DFT results

CoNiSi4 [P4/mmm] was studied in DFT-PBEsol, where its volume of the conventional unit cell equals 76.37 Å³ and its number of atoms in the cell equals 6.
AlKSe2 [R-3m] was studied in DFT (r2SCAN), where its volume of the unit cell (hexagonal axes) equals 285.8 Å³, its number of formula units Z equals 3 and its volume per atom equals 23.82 Å³.
Within LAK, delta-H2Ti [Fm-3m] is found to have a cell volume of 87.86 Å³ and a number of atoms in the cell of 12.
Within DFT (r2SCAN), AlMgSr6 [I4/mmm] is found to have a cell volume of 714.1 Å³ and a number of formula units Z of 2.
CrGe2LiO6 [C2/c] was studied in DFT-PBEsol, where its unit-cell volume (Z = 4) equals 441.4 Å³.
Within DFT (r2SCAN), AlAs2Ga [P3m1] is found to have a volume of the unit cell of 91.29 Å³, a number of formula units Z of 1 and a volume per atom of 22.82 Å³.
Within DFT (r2SCAN), Ge2LaPtRu [P4/nmm] is found to have a unit cell volume of 190.0 Å³, a number of atoms in the cell of 10 and a volume per atom of 19.00 Å³.
Within r²SCAN+rVV10, GeP4Rb4S12 [C2/c] is found to have a unit cell volume of 2253 Å³ and a number of atoms in the cell of 84.